orthorhombic SrPtIn2 in No. 63
functional: r2SCAN
root-mean-square Fermi velocity: 6.40 10⁵ m/s
plasma frequency along a: 4.28 eV
plasma frequency along b: 3.39 eV
plasma frequency along c: 4.89 eV

hexagonal Y2InN in No. 194
functional: r2SCAN
root-mean-square Fermi velocity: 4.92 10⁵ m/s
plasma frequency along a: 4.70 eV
plasma frequency along b: 4.70 eV
plasma frequency along c: 2.05 eV

trigonal Zn2GaAl3 in No. 164
functional: r2SCAN
root-mean-square Fermi velocity: 13.30 10⁵ m/s
plasma frequency along a: 10.27 eV
plasma frequency along b: 10.27 eV
plasma frequency along c: 9.61 eV